{"formula": "Ga2Mg4BaSi", "sg": "P4/mmm, no. 123", "xc": "PET-OMAD-S (machine-learned potential)", "lowest optical phonon at the zone centre (negative if imaginary) [cm⁻¹]": 75.42}
{"formula": "SnMg2GeO6", "sg": "R3, no. 146", "case": "spin-unpolarized", "xc": "r2SCAN+U+rVV10", "density [g/cm³]": 5.37}